Computed values

1. orthorhombic CaZr₂TeO₈ (space group Cmmm): r2SCAN unsigned quadrupole coupling constant (QCC) of Zr 29.8 MHz, highest ν_NQR(Zr) 8.86 MHz, Te-site V_zz 5.22 ×10²¹ V/m², EFG asymmetry (Te) 0.38